Computed values

r²SCAN run on TaAs2 (C2/m) finished: mean distance from Ta to its 11 nearest neighbours = 2.862 Å